First-principles data

Crystal & Space group & Method & Result \\
\hline
Ga7YP8 & P3m1 & RPBE & unit cell volume (16 atoms) 367.6 Å³ \\
Mg$_6$ZnSi & Pm-3, #200 & r2SCAN & cell volume V 157.3 Å³; number of formula units Z 1 \\
CsNbB$_2$O$_6$ & Pmn2$_1$, #31 & LAK & unit cell volume (Z = 2) 298.4 Å³; volume per atom 14.92 Å³ \\
InAl$_5$P$_2$As$_4$ & Pmm2, #25 & GFN1-xTB (tight binding) & cell volume V 266.8 Å³; number of atoms in the cell 12 \\